Calculations on UPt5 (space group F-43m) with DFT-r2SCAN yield a ΔE_f of -0.6 eV/atom.

With DFT-r2SCAN, we obtain for the (10-1) surface of Zr2NiP (space group P2_1/m) (NiP-terminated, with 2 Zr beneath) an outward shift δz of outer Ni atoms with respect to mid-slab of -0.21 angstrom and an outward shift δz of outer P atoms with respect to mid-slab of -0.16 angstrom.

With r2SCAN+rVV10, we obtain for Ni5PdTe12 (space group C2/m) a ΔE_f of -0.2 eV/atom.

As measured, KI (Fm-3m) has a longitudinal speed of sound of 2.57 km/s (298 K), a transverse speed of sound of 1.375 km/s (rock salt, single crystal, 300 K, Hill average of single-crystal constants, ultrasonic pulse) and a Debye temperature of 132 K (limit as T approaches 0 K). Calculations on KI (space group Fm-3m) with r2SCAN+rVV10 yield a sound velocity, longitudinal of 2.71 km/s, a transverse sound speed c_T of 1.49 km/s and a Debye characteristic temperature of 133 K.

Calculations on MgInGaTe4 (space group I-4) with M05-2X yield a theoretical bandgap energy of 4.3 eV.

Calculations on LaY2Pd2 (space group P4/mbm) with DFT-r2SCAN yield a spectral width of the hyperbolic regime of 0.00 eV and an avg. Im ε_inter for λ from 800 to 2500 nm of 38.

Calculations on Ag2InGaS4 (space group I-4) with r2SCAN shifted to the HSE06 gap yield a theoretical offset of the absorption onset above the band gap of 0.11 eV, a photon energy at which the direct absorption coefficient reaches 10 μm⁻¹ of 3.14 eV, a direct contribution to the absorption coefficient at 589 nm of 2.8 per μm and a photovoltaic efficiency limit of a 0.5 μm film from direct optical transitions of 22.9 %.

Calculations on La3Cu2Zn4 (space group C2/m) with DFT-r2SCAN yield a stiffness coefficient c46 of -1.2 GPa.

Calculations on MgPtO2 (space group Cmmm) with DFT-r2SCAN yield a spectral width of the hyperbolic regime of 1.86 eV and an avg. Im ε_inter for λ from 800 to 2500 nm of 8.1.

Calculations on CdZnGe2P4 (space group I-4) with DFT-r2SCAN yield a K/μ of 1.71, a P-wave velocity V_P of 5.65 km/s, a shear wave velocity of 3.24 km/s, an average elastic wave velocity v_m of 3.60 km/s, a Debye characteristic temperature of 387 K and a minimum lattice contribution to the thermal conductivity of 0.88 W/(m·K).

Calculations on NiAgSn2 (space group P-3m1) with DFT-r2SCAN yield a volume of 20 Å^3/atom.

Calculations on ordered CsSe0.5S0.5 (space group P2_1/c) with r2SCAN+rVV10 yield a m*_DOS (electrons) of 4.2 m₀, a N_c at 300 K of 2.1e+20 cm⁻³, a splitting between the lowest and second-lowest conduction bands of 0.00 eV, a hole effective mass of 4.6 m₀, a hole density-of-states effective mass of 4.0 m₀ and a 300 K effective density of valence-band states N_V of 2e+20 cm⁻³.

With r2SCAN+rVV10 with HSE06 band edges, we obtain for Fm-3m Co(111) on Fm-3m PbF2(111) (remark: this method failed a lab check: a barrier's change between two metals on one substrate) an n-type Schottky barrier height of 2.09 eV and a p-type Schottky barrier height of 3.34 eV.

With r2SCAN+D3(BJ), we obtain for Ti2ZrS4Se2 (space group P3m1) (-1% biaxial strain in the (0001) plane) (remark: without LO-TO splitting) a highest phonon wavenumber at q = 0 (without LO–TO splitting) of 372 1/cm.

Calculations on the (010) surface of Y2Pt3In5 (space group Cmc2_1) with DFT-r2SCAN yield a work function of 4.5 eV.

With DFT-r2SCAN, we obtain for Cu on the Ni site in Ba2IrNiO6 (space group Fm-3m) (1/4 substitution) a net spin magnetisation per cell of 18.99 μ_B and a largest atomic spin magnetic moment of 1.735 μ_B.